First-principles data

Task: estimate the HSE06 + SOC result for valence-band holes in Ag$_{2}$GaBS$_{4}$ (I$\bar{4}$, tetragonal).
Answer: thermoelectric power at 900 K and a carrier density of 1e+18 cm⁻³ 786 uV/K, thermoelectric power at 900 K and a carrier density of 1e+19 cm⁻³ 588 uV/K, thermoelectric power at 900 K and a carrier density of 1e+20 cm⁻³ 390 uV/K and thermoelectric power at 900 K and a carrier density of 1e+21 cm⁻³ 200 uV/K